DFT results

Crystal; Space group; Functional; Fe magnetic moment [μB]
Mn3FeNi12; P4/mmm; DFT (r2SCAN); 3.16